Simulation summary

Task: estimate the r²SCAN result for CaNiCuSi in R3m.
Answer: intensity reflection coefficient at 450 nm 40 %, intensity reflection coefficient at 550 nm 52 %, intensity reflection coefficient at 633 nm 57 % and intensity reflection coefficient at 650 nm 59 %

Q: What does HSE06 + spin-orbit coupling give for CB electrons in Cu3TaTeSe2S in Cm?
A: The (PF/τ)_max (300 K) is 16 ×10¹⁰ W/(m K² s), the (PF/τ)_max (600 K) is 30 ×10¹⁰ W/(m K² s) and the (PF/τ)_max (900 K) is 35 ×10¹⁰ W/(m K² s).